{"compound": "BaB2S4", "space_group": "I422", "method": "r2SCAN+rVV10", "volume of the conventional unit cell [Å³]": 296.1, "number of formula units Z": 2}
{"compound": "CoCuAl2", "space_group": "P4/mmm", "method": "GGA-PBE", "cell volume V (4 atoms) [Å³]": 50.01, "volume per atom [Å³]": 12.50}
{"compound": "Ti2Si", "space_group": "I4/mcm", "method": "r²SCAN", "cell volume [Å³]": 185.1, "number of atoms in the cell": 12, "volume per atom [Å³]": 15.42}
{"compound": "Si5GeN8", "space_group": "Pm", "method": "GGA-PBE", "volume of the unit cell [Å³]": 153.2, "number of formula units Z": 1, "volume per atom [Å³]": 10.94}
{"compound": "Hg2SnSe4", "space_group": "C2", "method": "GGA-PBE", "cell volume (14 atoms) [Å³]": 421.3}
{"compound": "RuNi3Al4", "space_group": "P4/mmm", "method": "r²SCAN", "unit-cell volume (Z = 1) [Å³]": 97.48}
{"compound": "Ag2MnGeSe4", "space_group": "I-4", "method": "r²SCAN", "conventional cell volume [Å³]": 408.0, "number of atoms in the cell": 16}
{"compound": "Sc2CoAlGe", "space_group": "C2/m", "method": "SevenNet-l3i5 (machine-learned potential)", "cell volume V [Å³]": 350.3, "number of formula units Z": 4}
{"compound": "ZnZrB4C16N16", "space_group": "P-3m1", "method": "r2SCAN+rVV10", "cell volume V (38 atoms) [Å³]": 576.1}
{"compound": "Be2CdS2Se", "space_group": "Cmc21", "method": "DFT-LDA", "cell volume V [Å³]": 418.8, "number of atoms in the cell": 24, "volume per atom [Å³]": 17.45}
{"compound": "RbLaAu2Hg2", "space_group": "P-3m1", "method": "r²SCAN", "volume of the conventional unit cell (Z = 1) [Å³]": 179.7, "volume per atom [Å³]": 29.95}
{"compound": "YSiF7", "space_group": "P21", "method": "r²SCAN", "volume of the unit cell (18 atoms) [Å³]": 222.3}
{"compound": "Zr4Al2CN", "space_group": "P-3m1", "method": "GGA-PBEsol", "cell volume [Å³]": 132.4, "number of atoms in the cell": 8}
{"compound": "Ta2PtTi3", "space_group": "R-3m", "method": "HSE", "unit cell volume (hexagonal axes, Z = 3) [Å³]": 303.1}
{"compound": "CdSn7O8", "space_group": "Pmm2", "method": "r2SCAN+rVV10", "volume of the conventional unit cell (16 atoms) [Å³]": 268.4, "volume per atom [Å³]": 16.77}
{"compound": "ScZrSe3", "space_group": "P-6c2", "method": "HISS", "unit cell volume [Å³]": 240.2, "number of formula units Z": 2, "volume per atom [Å³]": 24.02}
{"compound": "lanthanum hexaboride (LaB6)", "space_group": "Pm-3m", "method": "GGA-PBE", "volume of the conventional unit cell (Z = 1) [Å³]": 71.75}
{"compound": "SmZn3N3", "space_group": "R3m", "method": "r²SCAN", "unit cell volume (hexagonal axes, 21 atoms) [Å³]": 267.5}
{"compound": "Pt2Co2GeSi3", "space_group": "Pm", "method": "PET-OMat-S (machine-learned potential)", "cell volume [Å³]": 110.8, "number of formula units Z": 1}
{"compound": "Cu3CoN", "space_group": "R3m", "method": "GGA-PBE", "volume of the unit cell (hexagonal axes, 15 atoms) [Å³]": 174.4, "volume per atom [Å³]": 11.63}
{"compound": "BeHgGeTe4", "space_group": "I-4", "method": "PET-MAD-S 1.6 (machine-learned potential)", "unit-cell volume (14 atoms) [Å³]": 427.5}
{"compound": "Ni2P", "space_group": "Pnma", "method": "r²SCAN", "unit cell volume (Z = 4) [Å³]": 131.8, "volume per atom [Å³]": 10.98}
{"compound": "NbZnPt2", "space_group": "P4/mmm", "method": "GGA-PBEsol", "conventional cell volume (4 atoms) [Å³]": 60.86}
{"compound": "half-Heusler sodium zinc antimonide", "method": "r2SCAN+D3(BJ)", "volume of the conventional unit cell (12 atoms) [Å³]": 269.7}
{"compound": "MnRh2ZnSb", "space_group": "P3m1", "method": "r²SCAN", "unit cell volume [Å³]": 166.3, "number of atoms in the cell": 10}
{"compound": "RuAl12", "space_group": "Im-3", "method": "GGA-PBEsol", "cell volume [Å³]": 416.5, "number of formula units Z": 2, "volume per atom [Å³]": 16.02}
{"compound": "ordered Sr2MgW0.2Mo0.8O6", "space_group": "P-1", "method": "r²SCAN", "unit cell volume [Å³]": 615.5, "number of atoms in the cell": 50}
{"compound": "Pb2SnTiO6", "space_group": "R3m", "method": "LAK", "conventional cell volume (hexagonal axes, Z = 3) [Å³]": 400.3}
{"compound": "Cd2Sc3Ag", "space_group": "P4/mmm", "method": "r²SCAN", "volume of the unit cell (Z = 1) [Å³]": 127.2}
{"compound": "matlockite lead chlorofluoride", "method": "r²SCAN", "volume of the conventional unit cell (Z = 2) [Å³]": 122.5}
{"compound": "ordered HfS0.5Se0.5Te", "space_group": "P3m1", "method": "r2SCAN+rVV10", "cell volume V [Å³]": 163.7, "number of atoms in the cell": 6}
{"compound": "Cd3Hg2SeTe4", "space_group": "Imm2", "method": "r²SCAN", "cell volume V [Å³]": 681.0, "number of atoms in the cell": 20, "volume per atom [Å³]": 34.05}